Computed values

| compound | symmetry | system | functional | result |
|---|---|---|---|---|
| RhInGa3 | P1 | - | r²SCAN | convex hull distance ΔE_hull 60 meV atom⁻¹; cohesive energy per atom 3.57 eV/atom; Fermi-level density of states 0.30 per eV per atom; unrenormalised electronic heat capacity coefficient 3.55 mJ/(mol K²); ρ_calc 7.31 g/cm³ |
| Y2Zr3Zn2 | R3m | - | r²SCAN | convex hull distance ΔE_hull 50 meV atom⁻¹; cohesive energy per atom 4.21 eV/atom; Fermi-level density of states 0.31 per eV per atom; unrenormalised electronic heat capacity coefficient 5.18 mJ/(mol K²); ρ_calc 6.04 g/cm³ |
| PrRh2Si2(100) | I4/mmm | 4.0 Å thick | PBEsol+DMFT | electronic specific heat coefficient 7.100 mJ/(mol K²) |
| ordered Hf0.25Zr0.75Al2 | R3m | - | r²SCAN | convex hull distance ΔE_hull 4 meV atom⁻¹; cohesive energy per atom 4.93 eV/atom; Fermi-level density of states 0.20 per eV per atom; unrenormalised electronic heat capacity coefficient 1.41 mJ/(mol K²); ρ_calc 5.29 g/cm³; E_form (SOC) -0.579 eV/atom |
| Zr2CS MAX phase | P63/mmc | - | r²SCAN | S_vib(50 K) 2.8 J/(mol K); S_vib(100 K) 17.2 J/(mol K); S_vib(200 K) 53.6 J/(mol K); S_vib(298 K) 83.6 J/(mol K); S_vib(600 K) 146.4 J/(mol K); S_vib(1000 K) 195.6 J/(mol K) |
| MoRuCoAl9 | R3 | - | PBEsol+DMFT | electronic specific heat coefficient 45.95 mJ/(mol K²) |
| YNi4Ga6 | P-6m2 | - | r²SCAN | convex hull distance ΔE_hull 59 meV atom⁻¹; cohesive energy per atom 4.08 eV/atom; Fermi-level density of states 0.45 per eV per atom; unrenormalised electronic heat capacity coefficient 11.8 mJ/(mol K²); ρ_calc 7.74 g/cm³ |
| Y4SnTe4 | C2/m | - | r2SCAN+rVV10 | convex hull distance ΔE_hull 8 meV atom⁻¹; cohesive energy per atom 4.95 eV/atom; Fermi-level density of states 0.06 per eV per atom; unrenormalised electronic heat capacity coefficient 1.26 mJ/(mol K²); ρ_calc 5.59 g/cm³; E_form (SOC) -1.515 eV/atom |
| La3Ga4Si6 | P-3m1 | - | r²SCAN | convex hull distance ΔE_hull 103 meV atom⁻¹; cohesive energy per atom 4.40 eV/atom; Fermi-level density of states 0.44 per eV per atom; unrenormalised electronic heat capacity coefficient 13.7 mJ/(mol K²); ρ_calc 5.08 g/cm³ |
| ordered GaSb0.75As0.25 | P-43m | - | r2SCAN+rVV10, harmonic | highest phonon frequency calculated with r2SCAN 245 cm^-1; r2SCAN phonon entropy S_ph(298 K) 73.0 J/(mol K); largest imaginary phonon frequency (r2SCAN, given as negative, 0 if none) 0 cm^-1; 1D u_rms(Sb) at 0 K (r2SCAN) 0.038 Å; Sb phonon band center from r2SCAN 133 cm^-1; r²SCAN average force constant of antimony 161 N/m |
| WMo2O6(001) | P42/mnm | 8.1 Å thick | PBEsol+DMFT | electronic specific heat coefficient 11.295 mJ/(mol K²) |
| TaRh9Sn2 | P4/mmm | - | r²SCAN | convex hull distance ΔE_hull 14 meV atom⁻¹; cohesive energy per atom 5.69 eV/atom; Fermi-level density of states 0.66 per eV per atom; unrenormalised electronic heat capacity coefficient 18.6 mJ/(mol K²); ρ_calc 12.5 g/cm³; E_form (SOC) -0.404 eV/atom |
| ordered Ta0.5Nb2.5Ru2 | C2/m | - | r²SCAN | convex hull distance ΔE_hull 24 meV atom⁻¹; cohesive energy per atom 6.82 eV/atom; Fermi-level density of states 0.69 per eV per atom; unrenormalised electronic heat capacity coefficient 8.15 mJ/(mol K²); ρ_calc 10.84 g/cm³; E_form (SOC) -0.293 eV/atom |
| ZnWN2 | P63/mmc | - | r²SCAN | S_vib(50 K) 4.0 J/(mol K); S_vib(100 K) 18.8 J/(mol K); S_vib(200 K) 49.6 J/(mol K); S_vib(298 K) 76.4 J/(mol K); S_vib(600 K) 135.6 J/(mol K); S_vib(1000 K) 184.0 J/(mol K) |
| Co2NiPt3 | Cmmm | - | r²SCAN | convex hull distance ΔE_hull 1 meV atom⁻¹; cohesive energy per atom 5.33 eV/atom; Fermi-level density of states 0.75 per eV per atom; unrenormalised electronic heat capacity coefficient 10.56 mJ/(mol K²); ρ_calc 15.88 g/cm³; E_form (SOC) -0.130 eV/atom |
| ZrNF | P21/c | - | r²SCAN | isochoric molar heat capacity at 50 K 7.2 J/(mol K); isochoric molar heat capacity at 100 K 24.0 J/(mol K); isochoric molar heat capacity at 200 K 46.8 J/(mol K); isochoric molar heat capacity at 298 K 57.9 J/(mol K); isochoric molar heat capacity at 600 K 69.6 J/(mol K); isochoric molar heat capacity at 1000 K 72.9 J/(mol K) |
| BaYAgTe3 | Cmcm | - | GGA-PBEsol | min. optical phonon freq. at Γ (imag. as negative) 32.78 cm^-1; orientation-averaged linear thermal expansion coefficient α_L(300 K) 16.76 10⁻⁶/K; overall Grueneisen parameter (T = 300 K) 1.518; constant-pressure heat capacity (Cp) at 300 K 150.00 J/(mol K); S(298.15 K) 282.00 J/(mol K) |
| Fe6IrGe | P4/mmm | - | r²SCAN | convex hull distance ΔE_hull 50 meV atom⁻¹; cohesive energy per atom 4.95 eV/atom; Fermi-level density of states 0.62 per eV per atom; unrenormalised electronic heat capacity coefficient 11.60 mJ/(mol K²); ρ_calc 9.91 g/cm³; E_form (SOC) -0.071 eV/atom |
| TaTiPtAl3 | P63mc | - | PBEsol+DMFT | electronic specific heat coefficient 12.456 mJ/(mol K²) |
| Cu2GaAl2 | Pmmn | - | r²SCAN | convex hull distance ΔE_hull 33 meV atom⁻¹; cohesive energy per atom 3.72 eV/atom; Fermi-level density of states 0.17 per eV per atom; unrenormalised electronic heat capacity coefficient 2.05 mJ/(mol K²); ρ_calc 5.71 g/cm³ |
| KGdGeS4 | P21 | - | r2SCAN+rVV10 | isochoric molar heat capacity at 50 K 51.8 J/(mol K); isochoric molar heat capacity at 100 K 102.2 J/(mol K); isochoric molar heat capacity at 200 K 144.9 J/(mol K); isochoric molar heat capacity at 298 K 158.9 J/(mol K); isochoric molar heat capacity at 600 K 170.1 J/(mol K); isochoric molar heat capacity at 1000 K 172.9 J/(mol K) |
| TiNbPt2 | P4/mmm | - | r²SCAN | convex hull distance ΔE_hull 50 meV atom⁻¹; cohesive energy per atom 6.43 eV/atom; Fermi-level density of states 0.79 per eV per atom; unrenormalised electronic heat capacity coefficient 7.44 mJ/(mol K²); ρ_calc 14.04 g/cm³; E_form (SOC) -0.802 eV/atom |
| Yb3Ga8 | Immm | - | r²SCAN | convex hull distance ΔE_hull 12 meV atom⁻¹; cohesive energy per atom 3.16 eV/atom; Fermi-level density of states 0.58 per eV per atom; unrenormalised electronic heat capacity coefficient 15.1 mJ/(mol K²); ρ_calc 8.05 g/cm³; E_form (SOC) -0.547 eV/atom |
| MgZn2(AsO4)2 | P21/c | - | r²SCAN | isochoric molar heat capacity at 50 K 40 J/(mol K); isochoric molar heat capacity at 100 K 105 J/(mol K); isochoric molar heat capacity at 200 K 190 J/(mol K); isochoric molar heat capacity at 298 K 238 J/(mol K); isochoric molar heat capacity at 600 K 294 J/(mol K); isochoric molar heat capacity at 1000 K 312 J/(mol K) |